Calculated properties

KLi2SiF8 (space group P-1) by DFT-r2SCAN → electron density of states mass 6.0 m_e, effective density of conduction states at 300 K 3.7e+20 per cm³, hole mass 8.7 m_e, hole density of states mass 11 m_e, effective density of valence states at 300 K 9.2e+20 per cm³, distance to the next valence band of its spin 0.06 eV
Tl3Sc3US8 (space group R-3m) by r2SCAN+rVV10 → electron density of states mass 7.2 m_e, effective density of conduction states at 300 K 4.9e+20 per cm³, distance to the next conduction band of its spin 0.07 eV, hole mass 8.9 m_e, hole density of states mass 5.6 m_e, effective density of valence states at 300 K 3.3e+20 per cm³
triclinic C<sub>9</sub>H<sub>8</sub>N<sub>4</sub>O<sub>2</sub>S (space group P-1, #2) by r2SCAN+rVV10 → electron density of states mass 9.0 m_e, effective density of conduction states at 300 K 6.7e+20 per cm³, distance to the next conduction band 0.03 eV, hole mass 15 m_e, hole density of states mass 8.8 m_e, effective density of valence states at 300 K 6.5e+20 per cm³
LiAmW2O8 (space group P2/c) by DFT-r2SCAN → electron density of states mass 2.7 m_e, effective density of conduction states at 300 K 1.1e+20 per cm³, distance to the next conduction band of its spin 0.14 eV, distance to the conduction bottom of the other spin 1.41 eV, hole mass 15 m_e, hole density of states mass 7.1 m_e
Np2ONS (space group P3m1) by DFT-r2SCAN → electron density of states mass 13 m_e, effective density of conduction states at 300 K 1.1e+21 per cm³, distance to the next conduction band of its spin 0.04 eV, distance to the conduction bottom of the other spin 0.36 eV, hole mass 47 m_e, hole density of states mass 34 m_e
triclinic Cs<sub>2</sub>AgFe<sub>3</sub>F<sub>12</sub> (space group P-1, #2) by r2SCAN+U → electron density of states mass 7.9 m_e, effective density of conduction states at 300 K 5.5e+20 per cm³, distance to the next conduction band of its spin 0.09 eV, distance to the conduction bottom of the other spin 0.18 eV, hole mass 18 m_e, hole density of states mass 15 m_e
FrFeF6 (space group R-3m) by r2SCAN+U → electron density of states mass 24 m_e, effective density of conduction states at 300 K 3e+21 per cm³, distance to the next conduction band of its spin 0.00 eV, hole mass 24 m_e, hole density of states mass 15 m_e, effective density of valence states at 300 K 1.5e+21 per cm³
rhombohedral K<sub>4</sub>Er<sub>3</sub>InO<sub>8</sub> (space group R-3m, #166) by DFT-r2SCAN → electron density of states mass 0.40 m_e, effective density of conduction states at 300 K 6.3e+18 per cm³, distance to the next conduction band 1.18 eV
TlNbWO6 (space group Imma) by DFT-r2SCAN → electron density of states mass 1.4 m_e, effective density of conduction states at 300 K 4.3e+19 per cm³, distance to the next conduction band 0.02 eV, hole mass 2.2 m_e, hole density of states mass 6.9 m_e, effective density of valence states at 300 K 4.6e+20 per cm³
tetragonal In<sub>2</sub>HfBr<sub>5</sub>Cl (space group I4mm, #107) by r2SCAN+rVV10 → electron density of states mass 1.8 m_e, effective density of conduction states at 300 K 5.9e+19 per cm³, distance to the next conduction band 0.07 eV, hole mass 0.92 m_e, hole density of states mass 1.1 m_e, effective density of valence states at 300 K 2.9e+19 per cm³
trigonal KTlUCl<sub>6</sub> (space group P-31c, #163) by r2SCAN+U → electron density of states mass 15 m_e, effective density of conduction states at 300 K 1.4e+21 per cm³, distance to the next conduction band of its spin 0.00 eV, distance to the conduction bottom of the other spin 0.93 eV, hole mass 13 m_e, hole density of states mass 5.8 m_e
monoclinic AcGeF<sub>7</sub> (space group P2<sub>1</sub>/m, #11) by DFT-r2SCAN → electron density of states mass 0.61 m_e, effective density of conduction states at 300 K 1.2e+19 per cm³, distance to the next conduction band 0.80 eV, hole mass 4.3 m_e, hole density of states mass 13 m_e, effective density of valence states at 300 K 1.1e+21 per cm³
C13H14BrNO (space group P21) by r2SCAN+rVV10 → electron density of states mass 6.1 m_e, effective density of conduction states at 300 K 3.8e+20 per cm³, distance to the next conduction band 0.00 eV, hole mass 2.9 m_e, hole density of states mass 4.7 m_e, effective density of valence states at 300 K 2.6e+20 per cm³
monoclinic C<sub>8</sub>H<sub>8</sub>Cl<sub>2</sub>CoN<sub>2</sub>S<sub>2</sub> (space group C2/c, #15) by r2SCAN+rVV10 → electron density of states mass 4.9 m_e, effective density of conduction states at 300 K 2.8e+20 per cm³, distance to the next conduction band of its spin 0.00 eV, distance to the conduction bottom of the other spin 0.43 eV, hole mass 3.0 m_e, hole density of states mass 4.3 m_e
monoclinic AuInS (space group P2<sub>1</sub>/c, #14) by DFT-r2SCAN → electron density of states mass 1.3 m_e, effective density of conduction states at 300 K 3.9e+19 per cm³, distance to the next conduction band 0.12 eV, hole mass 0.41 m_e, hole density of states mass 1.0 m_e, effective density of valence states at 300 K 2.5e+19 per cm³
rhombohedral NaAcTe<sub>2</sub> (space group R-3m, #166) by r2SCAN+rVV10 → electron density of states mass 1.1 m_e, effective density of conduction states at 300 K 3e+19 per cm³, distance to the next conduction band 1.91 eV, hole mass 0.96 m_e, hole density of states mass 2.3 m_e, effective density of valence states at 300 K 8.8e+19 per cm³